Computed values

Within derived from perturbation theory for the dielectric response (r2SCAN), orthorhombic lead oxide (PbO) (Pnma, no. 62) is found to have a birefringence within the layers of 0.068.
monoclinic HfSeS₂ (P2₁/m, no. 11) was studied in derived from perturbation theory for the dielectric response (r2SCAN), where its birefringence within the layers equals 0.201.